Bi2InTe4Cl in C2/m, monoclinic; PBEsol; me*: 0.21 m₀
CrVO3 in P1, triclinic; HSE06; largest absolute integrated magnetization in any Cr atomic sphere: 2.45 Bohr magnetons; largest absolute integrated magnetization in any V atomic sphere: 1.52 Bohr magnetons
Pd8ZnSb2 in C2/m, monoclinic; r2SCAN; CIE L*: 80; color coordinate a*: -1; b* value: 5; C*ab: 5
wurtzite SiC; r2SCAN+rVV10; density ρ: 3.23 g/cc; formation energy ΔEcp relative to the most competing phases: -319 meV atom⁻¹; cohesive energy: 6.58 eV/atom [experiment: density = 3.2 g/cm³ (2H wurtzite, single crystal, X-ray density, X-ray diffraction); SiC (phase not stated): cohesive energy = 283 kcal/mol (heat of vaporization)]
Sr5Ga6 in Cmmm; r2SCAN (remark: metallic, and in good metals electrons carry most of the heat); ratio of bulk to shear moduli (K/G): 1.61; vl: 3.82 km s⁻¹; S-wave velocity VS: 2.23 km s⁻¹; mean sound velocity vm: 2.47 km s⁻¹; Debye temperature TD: 238 K; minimum lattice contribution to the thermal conductivity: 0.48 W/(m·K)
HfZrAl6 in I4mm, tetragonal; r2SCAN; ε1 at 633 nm: 1.7; absorptive part ε2 of the complex permittivity for 633 nm light: 32
amorphous Si61Mg39 oxide; r2SCAN+rVV10 (remark: a learned potential made the glass); average Born dynamical charge of magnesium: 2.02 e; average Born dynamical charge of oxygen: -1.67 e; average Born dynamical charge of silicon: 3.11 e
Y6MnSn2S14 in P3, trigonal, for T = 600 K; r2SCAN; cubic anharmonic force as a percentage of the harmonic force at classical thermal displacements: 25; four-phonon scattering as a percentage of all scattering of heat-carrying phonons: 15; coherence contribution to lattice thermal conductivity in percent: 43
LiIn(CO3)2 in R-3; r2SCAN; shortest C–O bond length: 1.28 angstrom; shortest Li–O bond length: 2.15 angstrom; shortest In–O bond length: 2.17 angstrom
CuCdAlS3 in Cm, monoclinic, P atom occupying a S lattice site; r2SCAN, against HSE06's band edges; deepest defect level measured from the nearest band edge: 0.93 eV; acceptor energy level EA measured from the top of the valence band: 1.00 eV; classical capture barrier height in the configuration coordinate diagram: 0.94 eV; acceptor PL peak energy: 0.82 eV
Li2MgSe2 in P42/nmc; r2SCAN+rVV10; E_form: -1.4 eV/atom
ScHfZr4 in Immm, orthorhombic; r2SCAN; E_form: 0.0 eV/atom
chalcopyrite AgInTe2, Mg atom occupying an In lattice site, optimal growth conditions for forming the defect; r2SCAN+rVV10 with HSE06 band edges; defect formation enthalpy with the Fermi energy at midgap: 0.26 eV
D019 Mn3Ge, (0001) slab, terminated by Mn3Ge over Mn3Ge; r2SCAN; direction-averaged surface stress (tensile positive): 0.5 N/m
MgIrPdZn in Pmmm; r2SCAN; volume per atom: 14 Å3/atom
chalcopyrite Ga2AsP in I-42d, tetragonal, As on the Ga site; r2SCAN with HSE06 band edges; transition level ε(+/2+) measured from the VBM: 0.47 eV; transition level ε(+/2+) measured down from the CBM: 1.59 eV; transition level ε(0/+) measured from the VBM: 0.90 eV; transition level ε(0/+) measured down from the CBM: 1.15 eV; transition level ε(-/0) measured from the VBM: 1.81 eV; transition level ε(-/0) measured down from the CBM: 0.24 eV